Formula, Functional, Phonon-limited resistivity at 300 K [μΩ cm], observed
NaCl-type SnAs, r²SCAN, 9.4, resistivity 50 μΩ cm (298 K)